Calculated properties

| formula | space group | system | functional | computed bandgap [eV] | lab value |
|---|---|---|---|---|---|
| cubic Rb$_{2}$LiLaF$_{6}$ | Fm-3m, cubic | - | HSE06 | 8.67 | - |
| Mg4Hg2In2Te | I4/mmm | - | r²SCAN | 0.00 | - |
| orthorhombic BaB$_{2}$O$_{3}$F$_{2}$ | Pnc2, orthorhombic | - | r²SCAN | 7.50 | - |
| L12 ScAl$_{3}$ | Pm-3m, cubic | - | r²SCAN+SOC | 0.00 | - |
| cubic AlB$_{3}$N$_{4}$ | P-43m, cubic | shear strain of +2.25% between the [110] and [001] directions | PW91 | 3.55 | - |
| trigonal SnC$_{2}$Si$_{9}$ | P3, trigonal | - | PBE | 0.63 | - |
| LiTlO2 | P-4m2 | - | HSE06 | 1.53 | - |
| Ca2BN2I | R-3m | - | HSE06 | 3.79 | - |
| monoclinic Bi$_{2}$CoMnO$_{6}$ | C2/c, monoclinic | - | r²SCAN | 1.08 | - |
| cubic Laves phase YNi$_{2}$ | - | spin polarisation off | PBE | 0.00 | - |
| orthorhombic TaTi$_{2}$PdSi$_{4}$ | Pmmm, orthorhombic | at a pressure of 5 GPa | PBEsol | 0.00 | - |
| wurtzite ZnO | P63mc | - | DD-RSH-CAM with spin-orbit coupling | 3.89 | band gap 3.35 eV (wurtzite, 300 K, direct) |